According to r2SCAN+rVV10, the 121Sb Mössbauer spectrum of ordered Ca4Sb2.5P0.5 (I-4) has an average isomer shift relative to InSb of 0.96 mm/s.
At the r²SCAN level, the 121Sb Mössbauer spectrum of Pd3MnSb (P4/mmm) shows an average isomer shift relative to InSb of 1.46 mm/s.